Simulation summary

wurtzite BeO (No. 186), interstitial chromium diffusion, q=0, unpaired electrons: 4 by r2SCAN → energy barrier for three-dimensional migration 1.62 eV
SiC, Ar migration by the interstitial mechanism, 4H, charge 0 by RPA+ on HSE06's orbitals (remark: At the highest saddle the closed shell isn't the lowest electronic state; r2SCAN's value in the smaller cell, where this and the later corrections are taken, differs from the larger cell's by 0.28 eV; this method missed its lab check) → migration barrier in the (0 0 1) plane 1.99 eV
cuprite Cu2O, interstitial nitrogen diffusion, q=+1, unpaired electrons: 2 by HSE06 (remark: In earlier runs, with structures that HSE06 relaxed itself, its barrier was 1.04 eV, so r2SCAN's may not suit this or the later methods; this method missed its lab check) → migration barrier in all three dimensions 1.15 eV
polar orthorhombic HfO2, interstitial boron diffusion, q=-1 by r2SCAN (remark: this method missed its lab check) → barrier height for migration in the [1 0 0] direction 1.21 eV
corundum Al2O3, interstitial molybdenum diffusion, q=+2, unpaired electrons: 2 by RPA+ on HSE06's orbitals (remark: 1 of the search's elastic bands or relaxations gave no result, which could hide a lower path; this method missed its lab check) → barrier height for migration in the [0 0 1] direction 3.50 eV
zinc-blende BAs (No. 216), interstitial manganese diffusion, q=0, unpaired electrons: 3 by HSE06 → energy barrier for three-dimensional migration 1.80 eV
SiGe, Sb migration by the interstitial mechanism, ordered zinc-blende, charge +1 by RPA+ on HSE06's orbitals (remark: In r2SCAN a form with the displaced host atom further from the guest, or the host further rearranged, lies up to 0.2 eV below the lowest compact form; In r2SCAN the search met a form with two or more host atoms on other elements' sites, 1.3 eV under the path's top) → migration barrier in all three dimensions 1.01 eV
β-Si3N4, V_N-mediated P_N diffusion, q=+1 by RPA+ on r2SCAN's orbitals (remark: At the highest saddle the closed shell isn't the lowest electronic state; this method missed its lab check) → barrier height for migration in the [0 0 1] direction 4.91 eV
orthorhombic Si2N2O (No. 36), interstitial germanium diffusion, q=0 by r2SCAN → ΔEm ([0 0 1] direction) 0.88 eV, upper-bound migration energy Em parallel to the (1 0 0) plane 3.77 eV